r2SCAN meta-GGA run on MoRh6Pt2 (C2/m) finished: energy above the hull (EAH) = 43 meV per atom, crystal binding energy relative to isolated atoms = 5.67 eV per atom, density of states at the Fermi level = 0.99 per eV per atom, bare Sommerfeld coefficient = 20.97 mJ/(mol K²), calculated density = 14.34 g/cc, ΔEf with SOC = -0.155 eV per atom
r2SCAN meta-GGA run on Pd4Si (P4/nbm) finished: energy above the hull (EAH) = 39 meV per atom, crystal binding energy relative to isolated atoms = 4.67 eV per atom, density of states at the Fermi level = 0.40 per eV per atom, bare Sommerfeld coefficient = 4.70 mJ/(mol K²), calculated density = 10.03 g/cc; vs experimental value: Pd4Si (amorphous): Sommerfeld coefficient 1.55 ×10⁻⁴ k_B/K per atom (specific heat), density 10.3 g/cm³ (298 K)
r2SCAN meta-GGA run on ScMgIrPt (F-43m) finished: energy above the hull (EAH) = 59 meV per atom, crystal binding energy relative to isolated atoms = 5.59 eV per atom, density of states at the Fermi level = 0.26 per eV per atom, bare Sommerfeld coefficient = 2.44 mJ/(mol K²), calculated density = 11.83 g/cc, ΔEf with SOC = -0.934 eV per atom
r2SCAN meta-GGA run on Sr2SnS3F2 (Pnma) finished: molar heat capacity at constant volume at 50 K = 50.4 J/(mol K), molar heat capacity at constant volume at 100 K = 113.6 J/(mol K), molar heat capacity at constant volume at 200 K = 166.4 J/(mol K), molar heat capacity at constant volume at 298 K = 183.2 J/(mol K), molar heat capacity at constant volume at 600 K = 195.2 J/(mol K), molar heat capacity at constant volume at 1000 K = 197.6 J/(mol K)